- MgCo2Sn2 (Pmmn): r²SCAN elastic stiffness C11 170 GPa, elastic stiffness C12 35.4 GPa, elastic stiffness C13 61.3 GPa, elastic stiffness C22 161 GPa, elastic stiffness C23 30.5 GPa, elastic stiffness C33 149 GPa